Calculated properties

Formula  Symmetry  Case  Method  Remark  Result
LaAgO3  Pbcm  -  r2SCAN shifted to the HSE06 gap  -  index of refraction for a-polarized light (589 nm) 2.31; refractive index along the b axis at 589 nm 2.49; refractive index n in the crystallographic c direction at λ = 589 nm 2.84
rhombohedral B₂AsSb  R3m  uniaxial strain ε = -3% along [11̄00]  HSE06  -  calculated E_g 0.81 eV
orthorhombic CaGa₂S₄  Fddd  calculated at 300 K  r2SCAN  -  phonon frequency below which 50% of the heat is carried 40 cm-1; phonon frequency below which 90% of the heat is carried 91 cm-1
hexagonal Hf₄InAsN₂  P6̄m2  -  r2SCAN  metallic, and in good metals electrons carry most of the heat  ratio of bulk to shear moduli (K/G) 1.63; longitudinal wave speed c_L 5.01 km/s; transverse elastic wave velocity v_t 2.91 km/s; mean sound speed 3.23 km/s; θ_D 381 K; κ_ph,min 0.95 W/(m·K)
Pd2Se3  Cmcm  -  r2SCAN+rVV10  -  √⟨u²⟩ per Cartesian component for Pd at 0 K 0.040 angstrom; √⟨u²⟩ per Cartesian component for Se at 0 K 0.044 angstrom
orthorhombic AmVS₃  Pnma  -  r2SCAN  -  saturation magnetic polarisation J_s 0.98 T; spin polarization P at the Fermi energy 100 %
rhombohedral β-CuCNS  -  Mo_Cu center, 1/8 substitution  PBEsol+SOC  -  net spin magnetic moment per cell 0.999 Bohr magnetons; maximum local spin moment 0.535 Bohr magnetons; maximum on-site orbital magnetic moment (absolute value) 0.030 Bohr magnetons
monoclinic Hg₃ZrS₂Cl₆  P2₁/c  -  HSE06  -  high-frequency dielectric constant 4.26; RI 2.06; refractive index anisotropy (Δn) 0.177; sub-gap reflectivity R 0.121; electronic contribution to the polarizability 38.6 Å³ per formula unit
orthorhombic SrAlSbO₄  Pnma  -  r2SCAN  -  E_form -2.66 eV atom⁻¹
orthorhombic LaS₃  Cmcm  -  r2SCAN+D4  -  energy barrier for interlayer sliding 2.76 meV Å⁻²; sliding energy barrier (higher value if there are two interlayer gaps) 2.76 meV Å⁻²
In₂AsP(001)/Ni₂B interface  -  -  r2SCAN  -  interfacial energy 0.99 J/m²
CaRuO3  Pnma  O 1s core level, reference: IrO2, in space group 136  r2SCAN  -  E_B referred to the Fermi level 529.18 eV; core-electron binding energy shift (ΔCEBE) -0.82 eV; initial-state BE shift -1.05 eV; BE shift due to core-hole screening 0.23 eV
tetragonal CaY₂Bi₂  P4/mbm  -  r2SCAN+rVV10  -  average net Bader charge per Y atom 1.45 e; average net Bader charge per Bi atom -1.93 e
LaAlO3  Cmcm  Mg on La's site, site 8e at 0.33 0 0  r2SCAN with HSE06 band edges  -  zero-phonon line energy E_ZPL for capture of an electron by the defect with charge 0 4.56 eV; reorganization energy for electron capture by the q = 0 defect 1.33 eV; mean phonon energy ħω for electron capture at q = 0 54 meV; lower bound on the Huang–Rhys factor S for electron capture in charge state 0 24.5; classical barrier for nonradiative electron capture in the 0 charge state 1.97 eV; emission peak energy for radiative electron capture in charge state 0 3.23 eV
tetragonal AgGa₅Sn  P4/mmm  -  r2SCAN  -  silver 4d occupation number per atom 9.7; DOS-weighted average of E − E_F over occupied Ag 4d states -5.49 eV; gallium 4s occupation number per atom 1.2; DOS-weighted average of E − E_F over occupied Ga 4s states -5.63 eV; gallium 4p occupation number per atom 1.9; DOS-weighted average of E − E_F over occupied Ga 4p states -4.16 eV
Mn4Zn5Ga  P4/m  -  r2SCAN  -  E_form -0.09 eV atom⁻¹